In the lab, ZrAl3 (phase not stated) shows a work function of 3.31 eV (1400 K, approximate). D023 ZrAl3(100) in I4/mmm (6.0 Å thick film) was studied in r²SCAN, where its electron work function equals 4.4 eV. Within DFT-LDA, the (110) surface of RuGe in Pm-3m (12.7 Å film) is found to have an electron work function of 5.1 eV. Experimentally, Sn (I41/amd) has a work function of 4.4 eV ((100) face). Within GGA-PBE, alpha-Sn(100) is found to have an electron work function of 4.2 eV. Within r²SCAN, orthorhombic Pd2SiGe(010) in Pmc2_1 (18.5 Å thick film) is found to have an electron work function of 4.3 eV. Within r²SCAN, cubic ThSe(100) in Fm-3m is found to have an electron work function of 2.4 eV. trigonal TaW2(10-10) in P-3m1 (7.9 Å thick film) was studied in revPBE, where its electron work function equals 4.1 eV. Within r²SCAN, C15 SrPd2(100) is found to have an electron work function of 3.0 eV. Within GGA-PBE, the (100) surface of Ni3Sb in Pmmn (4.3 Å film) is found to have an electron work function of 4.5 eV. Within GGA-PBE, a slab model of the (11-20) surface of TiS (ca. 8 Å thick) is found to have an electron work function of 3.7 eV. Within r²SCAN, monoclinic Sr2Pd6Tl(001) in C2/m is found to have an electron work function of 3.3 eV. Within r²SCAN, monoclinic NaPa9(001) in C2/m is found to have an electron work function of 3.1 eV. Within r²SCAN, B20 MnSi(001) (6.7 Å thick film) (remark: doubtful) is found to have an electron work function of 4.5 eV. B2 CoAl(110) in Pm-3m (8.0 Å thick film) was studied in GGA-PBE, where its electron work function equals 4.8 eV. The (0001) surface of BaAgGe in P63/mmc was studied in r²SCAN, where its electron work function equals 1.6 eV. The (211) surface of B2 ScRu in Pm-3m was studied in GGA-PBE, where its electron work function equals 3.7 eV. orthorhombic Ba5LaBi3(001) in Fmmm was studied in GGA-PBE, where its electron work function equals 1.8 eV. cubic CaRhSi(110) in P2_13 was studied in r²SCAN, where its electron work function equals 2.4 eV. Within GGA-PBEsol, orthorhombic MoCo2B4(001) in Immm (18.5 Å thick film) is found to have an electron work function of 5.1 eV. rhombohedral VWCN(11-20) in R3m (6.1 Å thick film) was studied in r²SCAN, where its electron work function equals 4.3 eV. Within r²SCAN, the (0001) surface of Ta6C2N in P-31m is found to have an electron work function of 4.8 eV. Within GGA-PBEsol, a slab model of the (110) surface of CuZn (~8 Å thick, outermost Cu replaced by Ag) is found to have an electron work function of 4.5 eV. The (110) surface of TaGa4 in Im-3m was studied in r²SCAN, where its electron work function equals 4.1 eV. Within GGA-PBE, tetragonal LaMnAs(100) in P4/nmm (4.0 Å thick film) (remark: doubtful) is found to have an electron work function of 2.7 eV. A free-standing 2D crystal of C was studied in GGA-PBEsol (remark: doubtful), where its electron work function equals 4.3 eV. Within GGA-PBE, cubic BaHg(110) in Pm-3m is found to have an electron work function of 2.5 eV. trigonal TiWN(11-20) in P3m1 (7.5 Å thick film) was studied in GGA-PBE, where its electron work function equals 3.6 eV. The (001) surface of ThSi in Pnma was studied in GGA-PBE, where its electron work function equals 3.2 eV. The (010) surface of W3Re in Immm (8.9 Å film) was studied in WC, where its electron work function equals 5.1 eV. Within GGA-PBE, monoclinic NaLaAg2Zn2(010) in Cm (7.0 Å thick film) is found to have an electron work function of 2.9 eV. Within r²SCAN, marcasite-type OsP2(101) is found to have an electron work function of 5.1 eV. Within DFT-LDA, the (010) surface of PdSn in Pnma (6.0 Å film) is found to have an electron work function of 4.4 eV. Within r²SCAN, cubic CaPtSi(201) in P2_13 is found to have an electron work function of 3.8 eV.